DFT results

Within r2SCAN, Ca₃Pd₂Au₂ (C2/m) is found to have an energy above hull of 109 meV/atom, a cohesive energy of 3.73 eV/atom, a states at Fermi level of 0.39 per eV per atom, an unenhanced Sommerfeld coefficient of 6.44 mJ/(mol K²), a density of 7.76 g/cm³ and a formation energy with spin-orbit coupling of -0.681 eV/atom. Mg₂Rh₃Ga (P4/mmm) was studied in r2SCAN, where its energy above hull equals 25 meV/atom, its cohesive energy equals 4.39 eV/atom, its states at Fermi level equals 0.35 per eV per atom, its unenhanced Sommerfeld coefficient equals 4.92 mJ/(mol K²) and its density equals 8.28 g/cm³. CuAuZn₄ (C2/m) was studied in r2SCAN, where its energy above hull equals 52 meV/atom, its cohesive energy equals 2.31 eV/atom, its states at Fermi level equals 0.21 per eV per atom, its unenhanced Sommerfeld coefficient equals 3.00 mJ/(mol K²), its density equals 10.29 g/cm³ and its formation energy with spin-orbit coupling equals -0.118 eV/atom. Within r2SCAN, Y₅NiSe₄ (I4/m) is found to have an energy above hull of 33 meV/atom, a cohesive energy of 5.25 eV/atom, a states at Fermi level of 0.52 per eV per atom, an unenhanced Sommerfeld coefficient of 12.2 mJ/(mol K²) and a density of 5.68 g/cm³. Within r2SCAN, Ca5Au2Sn (I4/mcm) is found to have an energy above hull of 13 meV/atom, a cohesive energy of 3.31 eV/atom, a states at Fermi level of 0.50 per eV per atom, an unenhanced Sommerfeld coefficient of 9.44 mJ/(mol K²), a density of 5.08 g/cm³ and a formation energy with spin-orbit coupling of -0.751 eV/atom. Li₃CdGa (P2₁/m) was studied in r2SCAN, where its energy above hull equals 12 meV/atom, its cohesive energy equals 2.01 eV/atom, its states at Fermi level equals 0.24 per eV per atom, its unenhanced Sommerfeld coefficient equals 2.80 mJ/(mol K²) and its density equals 4.05 g/cm³. Ta₂Nb₃W₂ (C2/m) was studied in r2SCAN, where its energy above hull equals 24 meV/atom, its cohesive energy equals 7.34 eV/atom, its states at Fermi level equals 1.00 per eV per atom, its unenhanced Sommerfeld coefficient equals 16.52 mJ/(mol K²), its density equals 13.81 g/cm³ and its formation energy with spin-orbit coupling equals -0.031 eV/atom. Within r2SCAN, VCrMn₂ (P4/mmm) is found to have an energy above hull of 0.0 meV/atom, a cohesive energy of 3.79 eV/atom, a states at Fermi level of 0.31 per eV per atom, an unenhanced Sommerfeld coefficient of 2.88 mJ/(mol K²) and a density of 6.39 g/cm³. Within r2SCAN, NbAu₄ (I4/mmm) is found to have an energy above hull of 3 meV/atom, a cohesive energy of 4.12 eV/atom, a states at Fermi level of 0.47 per eV per atom, an unenhanced Sommerfeld coefficient of 5.55 mJ/(mol K²), a density of 16.7 g/cm³ and a formation energy with spin-orbit coupling of -0.112 eV/atom. Within r2SCAN+rVV10, K₃Pt₂S₄ (Cmcm) is found to have an energy above hull of 48 meV/atom, a cohesive energy of 4.00 eV/atom, a states at Fermi level of 0.41 per eV per atom, an unenhanced Sommerfeld coefficient of 8.64 mJ/(mol K²), a density of 4.47 g/cm³ and a formation energy with spin-orbit coupling of -0.956 eV/atom. Fe₅Pt (Cmmm) was studied in r2SCAN, where its energy above hull equals 0.0 meV/atom, its cohesive energy equals 4.99 eV/atom, its states at Fermi level equals 0.38 per eV per atom, its unenhanced Sommerfeld coefficient equals 5.34 mJ/(mol K²), its density equals 10.47 g/cm³ and its formation energy with spin-orbit coupling equals -0.160 eV/atom. Within r2SCAN, CaAu₄Zn₉ (I4/mcm) is found to have an energy above hull of 0.0 meV/atom, a cohesive energy of 2.39 eV/atom, a states at Fermi level of 0.33 per eV per atom, an unenhanced Sommerfeld coefficient of 10.8 mJ/(mol K²), a density of 10 g/cm³ and a formation energy with spin-orbit coupling of -0.327 eV/atom. Within r2SCAN, Cr₄RuRh (F4̄3m) is found to have an energy above hull of 224 meV/atom, a cohesive energy of 4.11 eV/atom, a states at Fermi level of 0.72 per eV per atom, an unenhanced Sommerfeld coefficient of 10.14 mJ/(mol K²) and a density of 9.40 g/cm³. Ce₄PaO₁₀ (I4/m) was studied in r2SCAN, where its energy above hull equals 0.0 meV/atom, its cohesive energy equals 7.22 eV/atom, its states at Fermi level equals 0.72 per eV per atom, its unenhanced Sommerfeld coefficient equals 25.6 mJ/(mol K²), its density equals 7.80 g/cm³ and its formation energy with spin-orbit coupling equals -3.853 eV/atom. Within r2SCAN, Ni₅Al₂Si (Pbam) is found to have an energy above hull of 0.0 meV/atom, a cohesive energy of 4.95 eV/atom, a states at Fermi level of 0.60 per eV per atom, an unenhanced Sommerfeld coefficient of 11.36 mJ/(mol K²) and a density of 7.03 g/cm³. Within r2SCAN, Y₃Ag₃Ge₂Si (P6̄2m) is found to have an energy above hull of 0.0 meV/atom, a cohesive energy of 4.41 eV/atom, a states at Fermi level of 0.10 per eV per atom, an unenhanced Sommerfeld coefficient of 2.16 mJ/(mol K²) and a density of 6.91 g/cm³. Pd₅CuZn₆ (Cmmm) was studied in r2SCAN, where its energy above hull equals 14 meV/atom, its cohesive energy equals 3.27 eV/atom, its states at Fermi level equals 0.23 per eV per atom, its unenhanced Sommerfeld coefficient equals 6.6 mJ/(mol K²) and its density equals 9.95 g/cm³. SrSn₄Se₈ (R3̄m) was studied in r2SCAN+rVV10, where its energy above hull equals 84 meV/atom, its cohesive energy equals 3.54 eV/atom, its states at Fermi level equals 0.40 per eV per atom, its unenhanced Sommerfeld coefficient equals 12.3 mJ/(mol K²), its density equals 5.01 g/cm³ and its formation energy with spin-orbit coupling equals -0.659 eV/atom. Sr₃LaBi₄Cu₂O₁₂ (P1) was studied in r2SCAN+U+rVV10, where its energy above hull equals 64 meV/atom, its states at Fermi level equals 0.10 per eV per atom, its unenhanced Sommerfeld coefficient equals 5.1 mJ/(mol K²), its density equals 7.49 g/cm³ and its formation energy with spin-orbit coupling equals -1.949 eV/atom. CuCoCr₄S₈ (F4̄3m) was studied in r2SCAN, where its energy above hull equals 5 meV/atom, its cohesive energy equals 4.21 eV/atom, its states at Fermi level equals 0.51 per eV per atom, its unenhanced Sommerfeld coefficient equals 16.7 mJ/(mol K²) and its density equals 4.07 g/cm³. Within r2SCAN+rVV10, MgCuSn₂As₄ (I4̄) is found to have an energy above hull of 63 meV/atom, a cohesive energy of 3.32 eV/atom, a states at Fermi level of 0.43 per eV per atom, an unenhanced Sommerfeld coefficient of 8.08 mJ/(mol K²), a density of 5.10 g/cm³ and a formation energy with spin-orbit coupling of -0.175 eV/atom. Within r2SCAN, Ta₂BAs (P6₃/mmc) is found to have an energy above hull of 0.0 meV/atom, a cohesive energy of 7.01 eV/atom, a states at Fermi level of 0.20 per eV per atom, an unenhanced Sommerfeld coefficient of 1.92 mJ/(mol K²), a density of 12.64 g/cm³ and a formation energy with spin-orbit coupling of -0.768 eV/atom. L10 MnIr (P4/mmm) was studied in r2SCAN, where its energy above hull equals 0.0 meV/atom, its cohesive energy equals 5.65 eV/atom, its states at Fermi level equals 0.47 per eV per atom, its unenhanced Sommerfeld coefficient equals 2.20 mJ/(mol K²), its density equals 15.14 g/cm³ and its formation energy with spin-orbit coupling equals -0.471 eV/atom. RbAg₅F₈ (C2/m) was studied in r2SCAN, where its energy above hull equals 59 meV/atom, its cohesive energy equals 3.05 eV/atom, its states at Fermi level equals 0.37 per eV per atom, its unenhanced Sommerfeld coefficient equals 12.2 mJ/(mol K²) and its density equals 6.00 g/cm³. Within r2SCAN, NiMn₂S₄ (C2/m) is found to have an energy above hull of 52 meV/atom, a cohesive energy of 4.05 eV/atom, a states at Fermi level of 0.40 per eV per atom, an unenhanced Sommerfeld coefficient of 6.65 mJ/(mol K²) and a density of 4.31 g/cm³. Within r2SCAN, Ca2Sc3Ge4 (Pnma) is found to have an energy above hull of 0.0 meV/atom, a cohesive energy of 4.41 eV/atom, a states at Fermi level of 0.47 per eV per atom, an unenhanced Sommerfeld coefficient of 9.90 mJ/(mol K²) and a density of 4.30 g/cm³. Within r2SCAN, NbSi (Cmcm) is found to have an energy above hull of 41 meV/atom, a cohesive energy of 6.16 eV/atom, a states at Fermi level of 0.51 per eV per atom, an unenhanced Sommerfeld coefficient of 2.42 mJ/(mol K²) and a density of 6.55 g/cm³. Ag2Al3 (P1) was studied in r2SCAN, where its energy above hull equals 48 meV/atom, its cohesive energy equals 3.29 eV/atom, its states at Fermi level equals 0.32 per eV per atom, its unenhanced Sommerfeld coefficient equals 3.80 mJ/(mol K²) and its density equals 6.00 g/cm³. Au2MnAl (Fm-3m) was studied in r2SCAN, where its energy above hull equals 16 meV/atom, its cohesive energy equals 3.78 eV/atom, its states at Fermi level equals 0.36 per eV per atom, its unenhanced Sommerfeld coefficient equals 3.40 mJ/(mol K²), its density equals 12.25 g/cm³ and its formation energy with spin-orbit coupling equals -0.389 eV/atom. Within r2SCAN+rVV10, LiLaTe (P6̄m2) is found to have an energy above hull of 9 meV/atom, a cohesive energy of 4.00 eV/atom, a states at Fermi level of 0.09 per eV per atom, an unenhanced Sommerfeld coefficient of 0.63 mJ/(mol K²), a density of 5.95 g/cm³ and a formation energy with spin-orbit coupling of -1.215 eV/atom. MgHfZrIn (P4/nmm) was studied in r2SCAN, where its energy above hull equals 92 meV/atom, its cohesive energy equals 4.19 eV/atom, its states at Fermi level equals 0.67 per eV per atom, its unenhanced Sommerfeld coefficient equals 6.28 mJ/(mol K²), its density equals 7.72 g/cm³ and its formation energy with spin-orbit coupling equals -0.153 eV/atom. LaIrI (P3̄m1) was studied in r2SCAN+rVV10, where its energy above hull equals 0.0 meV/atom, its cohesive energy equals 5.68 eV/atom, its states at Fermi level equals 0.23 per eV per atom, its unenhanced Sommerfeld coefficient equals 1.65 mJ/(mol K²), its density equals 7.98 g/cm³ and its formation energy with spin-orbit coupling equals -1.244 eV/atom.